Computed values

| Compound | Space group | Functional | Result |
|---|---|---|---|
| Na6BeO4 | P63mc | r2SCAN meta-GGA | unit cell volume 255.2 Å³; number of formula units Z 2; volume per atom 11.60 Å³ |
| Zr2PdNiCu2In2 | P-4m2 | revTPSS | unit cell volume 129.2 Å³; number of atoms in the cell 8 |
| ordered Cs0.875Li0.125Si | Pa-3 | r2SCAN meta-GGA | unit-cell volume 2421 Å³; number of atoms in the cell 64 |
| Mn2Co4GaGe | R-3m | r2SCAN meta-GGA | unit cell volume (hexagonal axes, 24 atoms) 274.8 Å³ |
| Ba3Ca2Mg2Au4 | P-3m1 | r2SCAN meta-GGA | cell volume 355.3 Å³; number of atoms in the cell 11; volume per atom 32.30 Å³ |
| Be2TeS | I-42d | r²SCANh | unit cell volume 289.6 Å³; number of formula units Z 4; volume per atom 18.10 Å³ |
| BaYO(BO3) | Ama2 | r2SCAN meta-GGA | unit cell volume (84 atoms) 1221 Å³; volume per atom 14.53 Å³ |
| NbNiPt2 | Pmmn | optB86b-vdW | conventional cell volume 117.2 Å³; number of atoms in the cell 8 |
| γ-TiAl | P4/mmm | HSE06 hybrid DFT | volume of the conventional unit cell (2 atoms) 32.04 Å³ |
| NiCu2Al2 | Cm | r²SCAN+rVV10 | unit cell volume (Z = 2) 121.2 Å³; volume per atom 12.12 Å³ |
| GeZr2O6 | I4/mmm | GGA-PBEsol | volume of the unit cell 186.4 Å³; number of formula units Z 2 |
| CuAu-I-type MnPt | - | GGA-PBE | volume of the unit cell (Z = 1) 29.28 Å³ |